First-principles data

Calculations on RbAuI₂ (space group #205) with r2SCAN+rVV10 yield a conventional cell volume (16 atoms) of 676.5 Å³.